DFT results

Crystal	Space group	Functional	Range-separation parameter μ [Å⁻¹]
trigonal potassium dithionate (K2S2O6)	P321, trigonal	a fit to the RPA's screening (on r2SCAN's bands)	1.35
monoclinic LiNb13O33	C2/m, monoclinic	a fit to the RPA's screening (on r2SCAN's bands)	1.28
β-silver iodide	P63mc, hexagonal	a fit to the RPA's screening (on r2SCAN's bands)	1.19
ScAlCO	P63mc	a fit to the RPA's screening (on r2SCAN's bands)	1.39
zircon-type scandium arsenate	-	a fit to the RPA's screening (on r2SCAN's bands)	1.44
monoclinic SbSe2	C2/m, monoclinic	a fit to the RPA's screening (on r2SCAN's bands)	1.19
monoclinic Li5MgZnAs3	Cm, monoclinic	a fit to the RPA's screening (on r2SCAN's bands)	1.15
monoclinic SrGa2As2	P2/m, monoclinic	a fit to the RPA's screening (on r2SCAN's bands)	1.20
orthorhombic MgSn2O5	Cmcm, orthorhombic	a fit to the RPA's screening (on r2SCAN's bands)	1.37
melilite-type barium magnesium disilicate	-	a fit to the RPA's screening (on r2SCAN's bands)	1.37
Y4Hf3O12	P-1	a fit to the RPA's screening (on r2SCAN's bands)	1.44
cristobalite-type boron arsenate	-	a fit to the RPA's screening (on r2SCAN's bands)	1.42